r²SCAN with HSE06 band edges predicts that interstitial Zr in Zr(PO4)F (C2/c) (remark: further charges may be stable) has a transition level above valence band (+4/+3) of 3.10 eV, a transition level below conduction band (+4/+3) of 3.04 eV, a transition level above valence band (+3/+2) of 3.46 eV, a transition level below conduction band (+3/+2) of 2.67 eV, a transition level above valence band (+2/+1) of 4.72 eV and a transition level below conduction band (+2/+1) of 1.41 eV.

r²SCAN+rVV10 with HSE06 band edges predicts that K on Na's site in KNaTe (Pnma) has a transition level above valence band (+1/0) of 0.15 eV and a transition level below conduction band (+1/0) of 2.75 eV.

DFT-HSE06 gives a Ga interstitial in cubic ordered In0.125Ga0.875As (F-43m) (remark: further charges may be stable) a transition level above valence band (+2/+1) of 0.22 eV, a transition level below conduction band (+2/+1) of 0.83 eV, a transition level above valence band (+1/0) of 1.05 eV and a transition level below conduction band (+1/0) of 0.00 eV.

DFT-HSE06 gives Br on N's site in amorphous Si3N4 (mean over sites) (remark: this method failed its lab check in oxides; a learned potential made the glass; the carrier often lies away from the defect) a transition level above valence band (+2/+1) of 2.15 eV, a transition level below conduction band (+2/+1) of 2.06 eV, a transition level above valence band (+1/0) of 1.89 eV and a transition level below conduction band (+1/0) of 2.32 eV.

r²SCAN with HSE06 band edges gives Ta vacancy in TaRuAs (F-43m) a transition level above valence band (-2/-3) of 1.08 eV and a transition level below conduction band (-2/-3) of 0.25 eV.

DD-RSH-CAM gives a S monovacancy in rhombohedral ordered Cd0.8Zn0.2S (R3m) (site 3a: 0 0 0.45) (remark: further charges may be stable) a transition level above valence band (+2/0) of 2.13 eV and a transition level below conduction band (+2/0) of 0.64 eV.

DFT-HSE06 gives O vacancy in Sr7Zr(BO3)6 (R-3) (site 18f at 0.01 0.74 0.8) a transition level above valence band (+2/+1) of 3.17 eV, a transition level below conduction band (+2/+1) of 2.70 eV, a transition level above valence band (+1/0) of 3.41 eV, a transition level below conduction band (+1/0) of 2.45 eV, a transition level above valence band (0/-1) of 5.42 eV and a transition level below conduction band (0/-1) of 0.44 eV.

DFT-HSE06 predicts that a N dopant on an O site in triclinic BaS2O7 (barium disulfate) (P-1) (Wyckoff site 2i, x = 0.17, y = 0.52, z = 0.83) has a transition level above valence band (+1/0) of 0.51 eV, a transition level below conduction band (+1/0) of 6.52 eV, a transition level above valence band (0/-1) of 2.41 eV and a transition level below conduction band (0/-1) of 4.61 eV.

DFT-r2SCAN gives interstitial N in amorphous TeO2 (mean over sites) (remark: the same calculation in HSE06 failed its lab check; a learned potential made the glass) a transition level above valence band (0/-3) of 1.38 eV and a transition level above valence band (+1/-3) of 1.37 eV.

DFT-HSE06 gives a Nb interstitial in tetragonal K4Nb8SiO34P4 (P-4m2) (remark: By its imaginary polar vibration the perfect crystal would distort at 0 K, and these numbers are for the undistorted form) a transition level above valence band (+5/+4) of 2.72 eV, a transition level below conduction band (+5/+4) of 0.76 eV, a transition level above valence band (+4/+3) of 2.90 eV and a transition level below conduction band (+4/+3) of 0.58 eV.

DFT-HSE06 gives an O dopant on a N site in trigonal Mg2SrN2 (P-3m1) a transition level above valence band (+1/0) of 2.90 eV and a transition level below conduction band (+1/0) of 0.01 eV.

r²SCAN+rVV10 with HSE06 band edges predicts that a N dopant on a S site in kermesite (antimony oxysulfide) (Wyckoff site 2i, x = 0.49, y = 0.31, z = 0.2) (remark: further charges may be stable) has a transition level above valence band (0/-1) of 0.21 eV and a transition level below conduction band (0/-1) of 1.74 eV.